DFT results

| Compound | Space group | Method | Result |
|---|---|---|---|
| Mo₂Ti | Cmmm | EAM (force field) | volume of the conventional unit cell (12 atoms) 193.3 Å³ |
| pyrite-type O₂Pb | - | DFT-PBEsol | cell volume 154.1 Å³; number of formula units Z 4 |
| C₂LiO₆V | R32 | DFT-PBE | unit cell volume (hexagonal axes, Z = 3) 302.1 Å³ |
| Au₂Ga₂Pd₃ | C2/m | HSE12s | unit cell volume (14 atoms) 225.1 Å³ |
| B₄CoNi₃ | Cm | DFT-PBEsol | cell volume V (Z = 2) 124.3 Å³ |
| Pd7Si | Fm-3m | DFT-r2SCAN | cell volume V (Z = 4) 467.3 Å³ |
| Ba₂H₆Os | Fm3̄m | DFT-PBEsol | unit-cell volume 507.5 Å³; number of atoms in the cell 36; volume per atom 14.10 Å³ |
| Mg3SSe2 | P3m1 | DFT-r2SCAN | unit cell volume (Z = 2) 299.3 Å³ |